First-principles data

TiNiAl in P63/mmc; PBEsol+SOC; density of states N(E) averaged over approximately E_F ± 0.2 eV: 0.793 states/eV per atom
MoIrNi in P21/m, -1.5% biaxial strain in the (001) plane; DFT-r2SCAN; density of states N(E) averaged over approximately E_F ± 0.2 eV: 0.714 states/eV per atom; energy relative to the unstrained structure: 7.943 meV atom⁻¹; average of the two in-plane principal stresses (tension taken as positive): -6.368 GPa
LaCoIn5 in P4/mmm; DFT-r2SCAN; density of states N(E) averaged over approximately E_F ± 0.2 eV: 0.370 states/eV per atom
YIrGe2 in Cmcm, at 6 GPa; DFT-r2SCAN; density of states N(E) averaged over approximately E_F ± 0.2 eV: 0.383 states/eV per atom
CoMoAs2 in P63/mmc; DFT-PBEsol; density of states N(E) averaged over approximately E_F ± 0.2 eV: 0.502 states/eV per atom; isotropic shear modulus μ (Hill approximation): 102.7 GPa; isotropic Young's modulus in the Voigt–Reuss–Hill (VRH) scheme: 261.9 GPa; elastic stiffness coefficient c11: 281.7 GPa; elastic stiffness coefficient c12: 132.3 GPa; elastic stiffness coefficient c13: 145.5 GPa
HfNb2C3 in P-3m1; DFT-HSE06; density of states N(E) averaged over approximately E_F ± 0.2 eV: 0.223 states/eV per atom
Zr6In2N in P4/mmm, +0.5% uniaxial strain along [110]; DFT-r2SCAN; density of states N(E) averaged over approximately E_F ± 0.2 eV: 0.932 states/eV per atom; energy relative to the unstrained structure: 0.139 meV atom⁻¹; tension-positive uniaxial stress: 0.549 GPa
Sc3Ru2Cu in P4/mmm, on the lattice of Ti3Ru2Cu; OFR2; density of states N(E) averaged over approximately E_F ± 0.2 eV: 0.537 states/eV per atom
NiSiP in F-43m; SOGGA11; density of states N(E) averaged over approximately E_F ± 0.2 eV: 0.625 states/eV per atom; average Fermi velocity: 5.165 10⁵ m/s
ZnGa2GeO6 in P-6m2; DFT (LDA); density of states N(E) averaged over approximately E_F ± 0.2 eV: 0.067 states/eV per atom
ZrCr2SiC4 in P3m1; DFT-HSE06; density of states N(E) averaged over approximately E_F ± 0.2 eV: 0.154 states/eV per atom; isotropic shear modulus μ (Hill approximation): 34.18 GPa; isotropic Young's modulus in the Voigt–Reuss–Hill (VRH) scheme: 97.04 GPa; elastic stiffness coefficient c11: 320.9 GPa; elastic stiffness coefficient c12: 170.2 GPa; elastic stiffness coefficient c13: 123.8 GPa
Ti2SnS3Se3 in P3m1, -1.5% uniaxial strain along [1-100]; DFT-HSE06; density of states N(E) averaged over approximately E_F ± 0.2 eV: 0.064 states/eV per atom